La₂GeI₂ (space group P-3m1, #164), for T = 300 K
functional: r2SCAN+rVV10
median free path (heat carriers): 34 nm
median speed (heat carriers): 1.6 km/s
median lifetime (heat carriers): 18 ps

VNiO₄ (space group C2/m, #12), for T = 600 K
functional: r2SCAN+U
median free path (heat carriers): 19 nm
median speed (heat carriers): 3.6 km/s
median lifetime (heat carriers): 4.8 ps

V₃TiO₈ (space group P1, #1), for T = 600 K
functional: r2SCAN+U
median free path (heat carriers): 13 nm
median speed (heat carriers): 3.7 km/s
median lifetime (heat carriers): 3.2 ps

orthorhombic TiSm₂O₅, for T = 600 K
functional: r2SCAN meta-GGA
median free path (heat carriers): 32 nm
median speed (heat carriers): 3.0 km/s
median lifetime (heat carriers): 9.7 ps

Rb₃P₆N₁₁ (space group P4₁32, #213), for T = 600 K
functional: r2SCAN meta-GGA
median free path (heat carriers): 2.9 nm
median speed (heat carriers): 2.2 km/s
median lifetime (heat carriers): 3.3 ps

Y4Te2SeS4 (space group C2/m), at 600 K
functional: r2SCAN+rVV10
median free path (heat carriers): 11 nm
median speed (heat carriers): 2.3 km/s
median lifetime (heat carriers): 4.7 ps

V₃CrMg₂O₈ (space group R-3, #148), for T = 300 K
functional: r2SCAN+U
median free path (heat carriers): 150 nm
median speed (heat carriers): 4.1 km/s
median lifetime (heat carriers): 26 ps

CdP₂ (space group I4₁22, #98), for T = 300 K
functional: r2SCAN meta-GGA
median free path (heat carriers): 100 nm
median speed (heat carriers): 2.4 km/s
median lifetime (heat carriers): 36 ps

α-CsCl (space group Pm-3m), at 300 K
functional: r2SCAN+rVV10
median free path (heat carriers): 15 nm
median speed (heat carriers): 1.6 km/s
median lifetime (heat carriers): 8.5 ps

Cu2ZnSiTe2S2 (space group C2), at 600 K
functional: r2SCAN meta-GGA
median free path (heat carriers): 55 nm
median speed (heat carriers): 2.4 km/s
median lifetime (heat carriers): 21 ps

Bi2WO4(TeO3)2 (space group C2/c), at 300 K
functional: r2SCAN+rVV10
median free path (heat carriers): 18 nm
median speed (heat carriers): 1.9 km/s
median lifetime (heat carriers): 9.9 ps

PtCa₈N₄ (space group F-43m, #216), for T = 300 K
functional: r2SCAN meta-GGA
median free path (heat carriers): 3.9 nm
median speed (heat carriers): 1.7 km/s
median lifetime (heat carriers): 1.9 ps

TiMg₂Y₃S₈ (space group R-3m, #166), for T = 300 K
functional: r2SCAN meta-GGA
median free path (heat carriers): 120 nm
median speed (heat carriers): 2.8 km/s
median lifetime (heat carriers): 34 ps

Er₂Se₃O₉ (space group P-1, #2), for T = 600 K
functional: r2SCAN meta-GGA
median free path (heat carriers): 11 nm
median speed (heat carriers): 2.3 km/s
median lifetime (heat carriers): 4.2 ps

Pt2In2O7 (space group Fd-3m), at 600 K
functional: r2SCAN meta-GGA
median free path (heat carriers): 58 nm
median speed (heat carriers): 3.3 km/s
median lifetime (heat carriers): 19 ps

delafossite CuYO₂ (space group R-3m, #166), for T = 600 K
functional: r2SCAN meta-GGA
median free path (heat carriers): 53 nm
median speed (heat carriers): 3.3 km/s
median lifetime (heat carriers): 15 ps

HgZn3Te4 (space group Pmn21), at 300 K
functional: r2SCAN+rVV10
median free path (heat carriers): 71 nm
median speed (heat carriers): 1.6 km/s
median lifetime (heat carriers): 50 ps

clinopyroxene CoCaSi₂O₆, for T = 300 K
functional: r2SCAN+U
median free path (heat carriers): 23 nm
median speed (heat carriers): 3.6 km/s
median lifetime (heat carriers): 5.8 ps

fcc Ir, for T = 300 K
functional: r2SCAN meta-GGA
median free path (heat carriers): 64 nm
median speed (heat carriers): 2.0 km/s
median lifetime (heat carriers): 26 ps

SbO₂F (space group Cc, #9), for T = 600 K
functional: r2SCAN meta-GGA
median free path (heat carriers): 17 nm
median speed (heat carriers): 3.9 km/s
median lifetime (heat carriers): 4.0 ps

W2O3(PO4)2 (space group Pnma), at 600 K
functional: r2SCAN meta-GGA
median free path (heat carriers): 5.7 nm
median speed (heat carriers): 2.1 km/s
median lifetime (heat carriers): 3.1 ps

Cr₂ZnBaO₈ (space group R-3, #148), for T = 300 K
functional: r2SCAN meta-GGA
median free path (heat carriers): 12 nm
median speed (heat carriers): 2.2 km/s
median lifetime (heat carriers): 4.4 ps

VCrMnSe₄ (space group Cm, #8), for T = 600 K
functional: r2SCAN meta-GGA
median free path (heat carriers): 9.5 nm
median speed (heat carriers): 2.3 km/s
median lifetime (heat carriers): 4.0 ps

Ca₃TeO₆ (space group R-3, #148), for T = 600 K
functional: r2SCAN meta-GGA
median free path (heat carriers): 27 nm
median speed (heat carriers): 3.3 km/s
median lifetime (heat carriers): 7.2 ps